Computed values

According to r2SCAN, MgPa<sub>4</sub>O<sub>10</sub> [I4/m, no. 87] has a F<sub>vib</sub> including zero-point energy at 50 K of 53 meV atom⁻¹, a F<sub>vib</sub> including zero-point energy at 100 K of 51 meV atom⁻¹, a F<sub>vib</sub> including zero-point energy at 200 K of 40 meV atom⁻¹, a F<sub>vib</sub> including zero-point energy at 298 K of 21 meV atom⁻¹, a F<sub>vib</sub> including zero-point energy at 600 K of -78 meV atom⁻¹ and a F<sub>vib</sub> including zero-point energy at 1000 K of -266 meV atom⁻¹.